Experimentally, unstrained SiO2 (low-quartz, P3121) has a thermal conductivity of 7.6 W/(m K) (298 K, average over crystal directions). Experimentally, unstrained SiO2 (quartz, P3121) has a thermal conductivity of 6.69 W/(m K) (single crystal, in the basal plane, approximate value) and a thermal conductivity of 10 W/(m K) (single crystal, along c, 300 K). When low quartz (SiO₂) (-2.4% biaxial strain in the (0001) plane) is calculated with DFT-PBEsol, the min. optical phonon freq. at Γ (imag. as negative) is 130.2 cm-1, the average κL at 300 K is 7.373 W/(m·K), the κ_lat ⊥ c at 300 K is 5.375 W/(m·K), the lattice contribution to the c-axis thermal conductivity at 300 K is 11.37 W/(m·K) and the orientation-averaged phonon thermal conductivity at 300 K for isotopically pure material is 7.389 W/(m·K).
When hexagonal Sr₄Be₃Si₅ (P6̄m2) (no spin) is calculated with DFT-r2SCAN, the ΔEf is -0.41 eV per atom.
We ran DFT-PBEsol on cubic Nb (Im3̄m) (remark: doubtful) and found that its DOS near EF (about ±0.4 eV) is 1.355 states/eV per atom.
When monoclinic BiIBr₂ (C2/m) is calculated with r2SCAN+D4, averaged at 300 K, the avg. mh* is 1.36 m₀.
When hexagonal YbGaSi (P6̄m2) is calculated with DFT-r2SCAN, the cell volume per atom is 19.9 A^3/atom.
We ran r2SCAN+rVV10 on NaSc2I6 (P3) and found that its cell volume per atom is 36.7 A^3/atom.
When rhombohedral KTlAl₂O₄ (R3̄m) is calculated with DFT-r2SCAN, the cell volume per atom is 16.3 A^3/atom.
We ran r2SCAN+rVV10 on tetragonal BaAu₂S₈O₂₈ (I422) and found that its mass density is 3.36 g/cc and its cohesive energy is 4.20 eV per atom.
When rhombohedral Ni₅O₈ (R3̄m) is calculated with r2SCAN+U, the magnetization M is 0.00 Bohr magnetons per atom.
We ran PET-MAD-S 1.6 (machine-learned potential) on Ni3Si (Pm-3m) (+1.6% uniaxial strain along [111]) and found that its cell volume per atom is 10.5 A^3/atom.
When CaMg7B2 (P3m1) is calculated with DFT-r2SCAN, the cell volume per atom is 19.7 A^3/atom.
We ran DFT-PBE on a free-standing 2D crystal of ZrSSe and found that its theoretical energy gap is 0.73 eV.
We ran PBE+D3(BJ) on a free-standing 2D crystal of monoclinic TiVTe₄ (P2/m) (1 layer) and found that its cleavage energy is 0.64 J/m².
We ran r2SCAN+rVV10 on orthorhombic LiSrP (Pnma) and found that its ε(0) is 17.1.
When YLu3Ni4Sb4 (P-43m) is calculated with DFT (LDA) (remark: doubtful: the gap is so narrow that the bands may be inverted), the electron effective mass is 0.69 m₀.
When Fe2VO5 (C2/m) is calculated with r2SCAN+rVV10, the magnetization M is 0.05 Bohr magnetons per atom.